Calculated properties

NaSr₂GaP₃ (C2/m) by DFT-r2SCAN => electron mass parallel to the a-axis 0.25 m₀, conduction-band effective mass along b 0.73 m₀, electron effective mass perpendicular to the ab plane 36 m₀
Cu2CdGeSe4 (Pmn21) by DFT-r2SCAN => electron effective mass along c 0.064 m₀, electron mass parallel to the a-axis 0.066 m₀, conduction-band effective mass along b 0.069 m₀
Ba₂LaF₇ (P2₁/c) by DFT-r2SCAN => electron mass parallel to the a-axis 8.3 m₀
EuReN₃ (C2/c) by DFT-r2SCAN => electron effective mass along a direction 2° from [101̄] 1.4 m₀, conduction-band effective mass along b 2.2 m₀, effective mass of electrons at an angle of 26° to the normal of the ab plane 2.6 m₀